Calculated properties

r2SCAN with HSE06 band edges gives Ti$_{\mathrm{Ta}}$ in Li$_8$Nb$_7$O$_{24}$Ta (R3) (in the growth that favours it most) (remark: further charges may be stable) a formation energy with Fermi level at valence band top (charge +1) of 0.60 eV, a formation energy with Fermi level at valence band top (charge 0) of 1.97 eV and a formation energy with Fermi level at valence band top (charge -1) of 3.04 eV.

r2SCAN with HSE06 band edges gives O$_{\mathrm{i}}$ in beta-boron trioxide (Cmc2$_1$) (in the growth that favours it most) a formation energy with Fermi level at valence band top (charge +2) of 1.96 eV, a formation energy with Fermi level at valence band top (charge +1) of 2.22 eV, a formation energy with Fermi level at valence band top (charge 0) of 4.83 eV, a formation energy with Fermi level at valence band top (charge -1) of 9.39 eV and a formation energy with Fermi level at valence band top (charge -2) of 13.64 eV.

r2SCAN with HSE06 band edges gives Co$_{\mathrm{Mg}}$ in Mg$_3$N$_4$W (Pmn2$_1$) (site 4b at 0.25 0.33 0.5, in the growth that favours it most) a formation energy with Fermi level at valence band top (charge -3) of 15.05 eV.

r2SCAN+rVV10 with HSE06 band edges predicts that Al$_{\mathrm{Zr}}$ in zirconium disulfide (P6$_3$mc) (in the growth that favours it most) (remark: further charges may be stable) has a formation energy with Fermi level at valence band top (charge +1) of 1.39 eV and a formation energy with Fermi level at valence band top (charge -1) of 1.97 eV.

r2SCAN with HSE06 band edges gives O$_{\mathrm{i}}$ in Ca$_2$O$_4$Zr (Pbam) (in the growth that favours it most) (remark: further charges may be stable) a formation energy with Fermi level at valence band top (charge +1) of 0.97 eV, a formation energy with Fermi level at valence band top (charge 0) of 2.00 eV, a formation energy with Fermi level at valence band top (charge -1) of 4.22 eV and a formation energy with Fermi level at valence band top (charge -2) of 6.48 eV.

r2SCAN with HSE06 band edges gives V$_{\mathrm{Ga}}$ in GaLu$_5$S$_9$ (P-1) (in the growth that favours it most) (remark: further charges may be stable) a formation energy with Fermi level at valence band top (charge -3) of 7.41 eV.

r2SCAN with HSE06 band edges predicts that Al$_{\mathrm{Si}}$ in Ag$_2$BeSe$_4$Si (I-4) (in the growth that favours it most) has a formation energy with Fermi level at valence band top (charge 0) of 0.90 eV and a formation energy with Fermi level at valence band top (charge -1) of 1.09 eV.

r2SCAN with HSE06 band edges gives Be$_{\mathrm{B}}$ in B$_2$S$_4$Sr (P2$_1$/c) (site 4e at 0.47 0.58 0.57, in the growth that favours it most) (remark: further charges may be stable) a formation energy with Fermi level at valence band top (charge +1) of 1.15 eV, a formation energy with Fermi level at valence band top (charge 0) of 1.04 eV and a formation energy with Fermi level at valence band top (charge -1) of 1.73 eV.

r2SCAN with HSE06 band edges gives N$_{\mathrm{O}}$ in O$_2$SSeSr$_2$Zn$_2$ (P3m1) (site 1c at 2/3 1/3 0.43, in the growth that favours it most) a formation energy with Fermi level at valence band top (charge +1) of 2.74 eV, a formation energy with Fermi level at valence band top (charge 0) of 3.01 eV and a formation energy with Fermi level at valence band top (charge -1) of 4.70 eV.

r2SCAN+rVV10 with HSE06 band edges gives Ag$_{\mathrm{Mg}}$ in AgAlMg$_2$Se$_4$ (I-42m) (in the growth that favours it most) a formation energy with Fermi level at valence band top (charge 0) of 0.72 eV and a formation energy with Fermi level at valence band top (charge -1) of 1.72 eV.

r2SCAN+rVV10 with HSE06 band edges predicts that Sb$_{\mathrm{Ge}}$ in chalcopyrite cadmium germanium arsenide (in the growth that favours it most) has a formation energy with Fermi level at valence band top (charge +1) of 0.32 eV and a formation energy with Fermi level at valence band top (charge 0) of 0.84 eV.

r2SCAN with HSE06 band edges predicts that V$_{\mathrm{In}}$ in wurtzite indium nitride (in equilibrium with the phases into which the crystal would decompose) has a formation energy with Fermi level at valence band top (charge +2) of 3.63 eV, a formation energy with Fermi level at valence band top (charge +1) of 4.21 eV and a formation energy with Fermi level at valence band top (charge 0) of 4.88 eV.